DFT results

Q: What does r²SCAN+U give for triclinic Fe5W(PO4)6 (No. 1)?
A: The absolute difference between majority- and minority-spin VBM energies is 1.09 eV and the energy separation between the spin-up and spin-down conduction band minima is 0.21 eV.

Task: estimate the r²SCAN+U result for monoclinic rubidium potassium cerium bromide RbK2CeBr6 (No. 14).
Answer: absolute difference between majority- and minority-spin VBM energies 1.50 eV and energy separation between the spin-up and spin-down conduction band minima 0.86 eV

Task: estimate the r²SCAN+rVV10 result for triclinic C24H38N4NiO4P2S4 (No. 2).
Answer: absolute difference between majority- and minority-spin VBM energies 0.60 eV and energy separation between the spin-up and spin-down conduction band minima 0.02 eV

Q: What does r²SCAN+U+rVV10 give for CsRbV2Cl8 (R-3)?
A: The absolute difference between majority- and minority-spin VBM energies is 1.75 eV and the energy separation between the spin-up and spin-down conduction band minima is 0.89 eV.

Q: What does r²SCAN+U give for tetragonal calcium cadmium iron fluoride CaCdFeF6 (No. 102)?
A: The absolute difference between majority- and minority-spin VBM energies is 1.90 eV and the energy separation between the spin-up and spin-down conduction band minima is 0.18 eV.